First-principles data

r2SCAN+rVV10 run on Ti(0001) on top of TiSi(001) finished: vertical distance across the interface = 1.81 Å
r2SCAN+rVV10 run on Rh(111) on top of rutile-structured TiO2(101) finished: vertical distance across the interface = 1.72 Å
r2SCAN+rVV10 run on Ir(001) on top of MoSi2(001) finished: vertical distance across the interface = 1.63 Å
r2SCAN+rVV10 run on Sb(0001) on top of ThO2(111) finished: vertical distance across the interface = 2.99 Å
r2SCAN+rVV10 run on Ru(0001) on Sr-ended SrHfO3(010) (orthorhombic perovskite structure) finished: vertical distance across the interface = 2.36 Å
r2SCAN+rVV10 run on Be(0001) on SrF2(111) (fluorite structure) finished: vertical distance across the interface = 2.15 Å
r2SCAN+rVV10 run on Co(0001) on top of BaWO4(001) finished: vertical distance across the interface = 1.55 Å
r2SCAN+rVV10 run on Rh(111) on top of ScPO4(100) finished: vertical distance across the interface = 2.05 Å